Calculated properties

TaNbB3 (space group Cmcm, #63) by r²SCAN => PDOS(EF) of tantalum 5d orbitals per eV per atom of Ta 0.47, PDOS(EF) of niobium 4d orbitals per eV per atom of Nb 0.57, PDOS(EF) of boron 2p orbitals per eV per atom of B 0.078